DFT results

r2SCAN+U, at the ground state's structure gives Li2SrCaGa2N4 [P2_1/c] a predicted Ce³⁺ 5d level position below the host CBM of 0.06 eV.